Simulation summary

Formula & Symmetry & Theory & ν_VRH & Polycrystalline P-wave velocity [km/s] & Transverse wave speed c_T in a polycrystalline solid [km/s] & Debye temperature Θ_D from the average sound velocity [K] \\
\hline
Sc3Ru2Ir & P4/mmm & PBEsol & 0.316 & 5.302 & 2.751 & 364.2 \\
SrTe₃ & No. 113 & AM05 & 0.161 & 3.122 & 1.984 & 205.9 \\
Ba₄Co & No. 221 & r2SCAN & 0.206 & 2.230 & 1.357 & 122.7 \\